First-principles data

crystal & symmetry & method & result \\
\hline
Fe3MnCa4O10 & No. 14 & hybrid DFT (HSE06) & maximum absolute site-projected moment within Fe spheres 3.98 Bohr magnetons; maximum absolute site-projected moment within Mn spheres 3.20 Bohr magnetons; maximum absolute site-projected moment within O spheres 0.17 Bohr magnetons \\
C7H5CuN5O3 & No. 2 & hybrid DFT (HSE06) & maximum absolute site-projected moment within Cu spheres 0.76 Bohr magnetons \\